| Compound | Symmetry | Functional | Result |
|---|---|---|---|
| W5S8 | C2/m, #12 | r2SCAN meta-GGA | unit-cell volume (Z = 2) 449.1 Å³ |
| ZrFe4Co6Au | P4/mmm, #123 | GGA-PBE | unit-cell volume 151.7 Å³; number of formula units Z 1; volume per atom 12.64 Å³ |